Within DFT (r2SCAN), HfPS (P4/nmm) is found to have a ρ of 8.04 g cm⁻³, an E_hull (compound itself excluded from the hull) of 131 meV per atom, a crystal binding energy relative to isolated atoms of 5.53 eV per atom and a N(EF) of 0.27 per eV per atom.
Within DFT (r2SCAN), potassium pyrophosphate (K4P2O7) (R3m) is found to have a ρ of 2.40 g cm⁻³ and a crystal binding energy relative to isolated atoms of 4.67 eV per atom. Experimentally, K4P2O7 (phase not stated) has a density of 2.33 g/cm³.
Within r2SCAN+rVV10, NdCo4B4 (P42/n) is found to have a ρ of 7.62 g cm⁻³, an E_hull (compound itself excluded from the hull) of -3 meV per atom and a N(EF) of 0.38 per eV per atom.
Within r2SCAN+rVV10, (H3O)Br·H2O (P-1) is found to have a ρ of 2.29 g cm⁻³. As measured, HBr(H2O)2 (P21/c) has a density of 2.204 g/cm³ (single crystal, 83 K, X-ray density, X-ray diffraction).
BaCu2As4 (I4/mmm) was studied in DFT (r2SCAN), where its ρ equals 5.92 g cm⁻³, its crystal binding energy relative to isolated atoms equals 3.44 eV per atom and its N(EF) equals 0.26 per eV per atom.
Within DFT (r2SCAN), Mg3NiPt2Sn3 (P3m1) is found to have a ρ of 8.06 g cm⁻³, an E_hull (compound itself excluded from the hull) of 48 meV per atom, a crystal binding energy relative to isolated atoms of 3.97 eV per atom and a N(EF) of 0.39 per eV per atom.
Within DFT (r2SCAN), SrCaSi2N4 (I-4) is found to have a ρ of 3.96 g cm⁻³ and a crystal binding energy relative to isolated atoms of 5.41 eV per atom.
MgVO3 (Cmcm) was studied in DFT (r2SCAN), where its ρ equals 2.95 g cm⁻³, its E_hull (compound itself excluded from the hull) equals -1 meV per atom and its crystal binding energy relative to isolated atoms equals 5.80 eV per atom.
K3ScCl6 (P21/c) was studied in r2SCAN+rVV10, where its ρ equals 2.29 g cm⁻³, its E_hull (compound itself excluded from the hull) equals -37 meV per atom and its crystal binding energy relative to isolated atoms equals 3.92 eV per atom.
LiOH·3H2O (P63) was studied in r2SCAN+D4, where its ρ equals 1.54 g cm⁻³ and its E_hull (compound itself excluded from the hull) equals 36 meV per atom.
Within r2SCAN+rVV10, LaAgSiS4 (Ama2) is found to have a ρ of 4.30 g cm⁻³ and a crystal binding energy relative to isolated atoms of 4.82 eV per atom.
anti-Ruddlesden–Popper Ba4As2O was studied in r2SCAN+rVV10, where its ρ equals 5.23 g cm⁻³, its E_hull (compound itself excluded from the hull) equals -28 meV per atom and its crystal binding energy relative to isolated atoms equals 4.36 eV per atom.
Within r2SCAN+rVV10, AgPbSF (P63mc) is found to have a ρ of 7.22 g cm⁻³, an E_hull (compound itself excluded from the hull) of 135 meV per atom and a crystal binding energy relative to isolated atoms of 3.60 eV per atom.
MoSI (F-43m) was studied in DFT (r2SCAN), where its ρ equals 5.90 g cm⁻³ and its crystal binding energy relative to isolated atoms equals 4.01 eV per atom.
Within DFT (r2SCAN), KZnHF2 (P4/mmm) is found to have a ρ of 3.81 g cm⁻³, an E_hull (compound itself excluded from the hull) of 64 meV per atom and a crystal binding energy relative to isolated atoms of 3.23 eV per atom.
Mg3Ni2Rh2Sn5 (R3m) was studied in DFT (r2SCAN), where its ρ equals 6.96 g cm⁻³, its crystal binding energy relative to isolated atoms equals 3.78 eV per atom and its N(EF) equals 0.342 per eV per atom.
Y3Pt2Ge2Sb (Cmcm) was studied in DFT (r2SCAN), where its ρ equals 8.89 g cm⁻³, its crystal binding energy relative to isolated atoms equals 5.43 eV per atom and its N(EF) equals 0.456 per eV per atom.
Within DFT (r2SCAN), Mn3Ru3Si2P (P-62m) is found to have a ρ of 7.63 g cm⁻³, an E_hull (compound itself excluded from the hull) of 1 meV per atom, a crystal binding energy relative to isolated atoms of 5.17 eV per atom and a N(EF) of 0.41 per eV per atom.
Within r2SCAN+rVV10, barium hydride fluoride (BaHF) (P4/nmm) is found to have a ρ of 5.07 g cm⁻³, an E_hull (compound itself excluded from the hull) of 50 meV per atom and a crystal binding energy relative to isolated atoms of 4.21 eV per atom.
Within DFT-PBE, chromium thiophosphate (CrPS4) (C2/m) is found to have a ρ of 2.39 g cm⁻³, an E_hull (compound itself excluded from the hull) of -12 meV per atom and a crystal binding energy relative to isolated atoms of 3.75 eV per atom. In experiments on CrPS4 (C2), the density is 2.88 g/cm³ (directly measured density).
OsAu2Be3 (P4/mmm) was studied in DFT (r2SCAN), where its ρ equals 13.95 g cm⁻³, its crystal binding energy relative to isolated atoms equals 4.52 eV per atom and its N(EF) equals 0.31 per eV per atom.
Within DFT (r2SCAN), LiPt2P (Fm-3m) is found to have a ρ of 13.37 g cm⁻³, a crystal binding energy relative to isolated atoms of 4.43 eV per atom and a N(EF) of 0.724 per eV per atom.
Within DFT (r2SCAN), FePdH (R3m) is found to have a ρ of 9.18 g cm⁻³, a crystal binding energy relative to isolated atoms of 3.67 eV per atom and a N(EF) of 0.53 per eV per atom.
sodium hydride (NaH) (Fm-3m) was studied in DFT (r2SCAN), where its ρ equals 1.45 g cm⁻³, its E_hull (compound itself excluded from the hull) equals -288 meV per atom and its crystal binding energy relative to isolated atoms equals 1.99 eV per atom. When NaH (Fm-3m) is measured, the density is 1.36 g/cm³ (rock-salt) and the cohesive energy is 91.8 kcal/mol (298 K).
Tl2NbVBr6 (P21/m) was studied in r2SCAN+U+rVV10, where its ρ equals 5.91 g cm⁻³ and its E_hull (compound itself excluded from the hull) equals 88 meV per atom.
Within DFT (r2SCAN), LiLu2In (Fm-3m) is found to have a ρ of 8.18 g cm⁻³, an E_hull (compound itself excluded from the hull) of 26 meV per atom, a crystal binding energy relative to isolated atoms of 3.45 eV per atom and a N(EF) of 0.62 per eV per atom.
Li3Ir3SnC (R3) was studied in DFT (r2SCAN), where its ρ equals 10.38 g cm⁻³, its E_hull (compound itself excluded from the hull) equals 197 meV per atom, its crystal binding energy relative to isolated atoms equals 4.72 eV per atom and its N(EF) equals 0.11 per eV per atom.
Within DFT (r2SCAN), B-V2O5 (C2/c) is found to have a ρ of 4.23 g cm⁻³, an E_hull (compound itself excluded from the hull) of 49 meV per atom and a crystal binding energy relative to isolated atoms of 5.79 eV per atom. In experiments on V2O5 (Pmmn), the density is 3.36 g/cm³ (293 K) and the cohesive energy is 5.68 eV per atom (atomization enthalpy at 298 K, from measured heats, thermochemical cycle).
KNa2Bi (Fm-3m) was studied in DFT-PBE, where its ρ equals 3.86 g cm⁻³, its E_hull (compound itself excluded from the hull) equals 0 meV per atom, its crystal binding energy relative to isolated atoms equals 1.79 eV per atom and its N(EF) equals 0.003 per eV per atom.
Within r2SCAN+U, iron(III) fluoride (FeF3) (P42/mnm) is found to have a ρ of 3.67 g cm⁻³ and an E_hull (compound itself excluded from the hull) of 40 meV per atom. When FeF3 (hexagonal) is measured, the density is 3.52 g/cm³.
La2Pd7Au3 (R3m) (treated as non-magnetic) was studied in r2SCAN+rVV10, where its ρ equals 12.23 g cm⁻³, its crystal binding energy relative to isolated atoms equals 4.89 eV per atom and its N(EF) equals 0.514 per eV per atom.
lanthanum cobaltite (LaCoO3) (P-1) was studied in DFT (r2SCAN), where its ρ equals 7.18 g cm⁻³ and its crystal binding energy relative to isolated atoms equals 5.99 eV per atom. Experimentally, LaCoO3 (perovskite, R-3c) has a density of 7.3 g/cm³ (from unit-cell volume).